Computed values

At the r2SCAN level, MoPd4Au3 [I4/mmm] shows a conventional cell volume (16 atoms) of 254.8 Å³.
According to PET-MAD-S 1.6 (machine-learned potential), Ca2LaIr [Pnma] has a conventional cell volume (Z = 4) of 479.6 Å³.
At the PBEsol level, NdNiO3 [Pm-3m] (remark: not the ground state) shows a conventional cell volume (5 atoms) of 52.03 Å³.
At the r2SCAN+rVV10 level, InSn2Bi [I-42d] shows a conventional cell volume (16 atoms) of 591.4 Å³.
At the r2SCAN level, GaAlO3 [Cc] shows a conventional cell volume (20 atoms) of 275.8 Å³ and a volume per atom of 13.79 Å³.
According to r2SCAN+rVV10, Y16Bi15Te17 [P-42m] has a conventional cell volume (48 atoms) of 1416 Å³ and a volume per atom of 29.49 Å³.
According to r2SCANh, MgZn7Se8 [F-43m] has a conventional cell volume (64 atoms) of 1482 Å³.
At the r2SCAN level, Li2Ca2Br3Cl3 [P1] shows a conventional cell volume (10 atoms) of 260.1 Å³.
According to LDA, NaCl-type yttrium monotelluride has a conventional cell volume (Z = 4) of 218.9 Å³.
At the PBE+U level, La4AgNiO8 [Cmmm] shows a conventional cell volume of 408.5 Å³ and a number of atoms in the cell of 28.
At the SevenNet-l3i5 (machine-learned potential) level, Co3Pb2S2 [R-3m] shows a conventional cell volume (hexagonal axes) of 361.2 Å³, a number of formula units Z of 3 and a volume per atom of 17.20 Å³.
According to r2SCAN, NbAu8 [I4/mmm] has a conventional cell volume of 317.2 Å³ and a number of formula units Z of 2.
At the PET-OMAD-S (machine-learned potential) level, Ti3Pt [Pm-3n] shows a conventional cell volume of 123.5 Å³, a number of formula units Z of 2 and a volume per atom of 15.43 Å³.
According to PBEsol, SrPdO2 [P4/mmm] has a conventional cell volume of 55.43 Å³ and a number of formula units Z of 1.
At the HSE06+D3 level, NO3Br [P212121] shows a conventional cell volume (Z = 4) of 335.8 Å³.
At the r2SCANh level, YBiO3 [R3c] shows a conventional cell volume (hexagonal axes) of 479.4 Å³ and a number of atoms in the cell of 30.
At the r2SCAN+D3(BJ) level, Zn2SSe [P-4m2] shows a conventional cell volume of 83.05 Å³ and a number of formula units Z of 1.
According to PBEsol, ScTi3Sb2P2 [P3m1] has a conventional cell volume (Z = 1) of 146.1 Å³.
At the r2SCAN+SOC level, RbLiZnF6 [P312] shows a conventional cell volume of 138.7 Å³, a number of formula units Z of 1 and a volume per atom of 15.41 Å³.
According to PBEsol, KLaO2 [R-3m] has a conventional cell volume (hexagonal axes, Z = 3) of 218.5 Å³ and a volume per atom of 18.21 Å³.
At the MS2 level, Ni2Si3 [P63/mmc] shows a conventional cell volume (Z = 2) of 127.5 Å³.
At the PBE level, hafnium(IV) silicate (HfSiO4) [C2] shows a conventional cell volume of 563.5 Å³ and a number of formula units Z of 4.
According to PBEsol, AuSnSb [Pbca] has a conventional cell volume of 593.1 Å³, a number of formula units Z of 8 and a volume per atom of 24.71 Å³.
According to MACE-MPA-0 (machine-learned potential), KBiSn2O6 [Pmm2] has a conventional cell volume (10 atoms) of 141.7 Å³.
According to HSE06, RuAl2 [I4/mmm] has a conventional cell volume (Z = 2) of 81.69 Å³.
According to r2SCAN, Mg3Al [Pm-3m] has a conventional cell volume (Z = 1) of 82.66 Å³.
At the r2SCAN level, HfTaB4 [P6/mmm] shows a conventional cell volume (Z = 1) of 56.76 Å³.
At the r2SCAN level, Be3Hg5S7Se [P3m1] shows a conventional cell volume of 348.3 Å³ and a number of atoms in the cell of 16.
At the r2SCAN level, KCu2Cl4F [P21/c] shows a conventional cell volume of 722.9 Å³ and a number of atoms in the cell of 32.
At the r2SCAN+rVV10 level, Sr2AuP [P21/m] shows a conventional cell volume (8 atoms) of 219.6 Å³.
According to PBEsol, Zn4Hf3SnO12 [P-1] has a conventional cell volume of 223.3 Å³, a number of atoms in the cell of 20 and a volume per atom of 11.16 Å³.
At the HISS level, Rb2CrCl4 [I4/mmm] shows a conventional cell volume (Z = 2) of 416.9 Å³.